Simulation summary

| formula | symmetry | theory | unit cell volume (Z = 2) [Å³] | volume per atom [Å³] |
|---|---|---|---|---|
| Mn2MgTe3 | I4/mmm | r²SCAN+rVV10 | 335.9 | 27.99 |
| Sn2Pt2La | P4/nmm | GGA-PBE | 232.4 | 23.24 |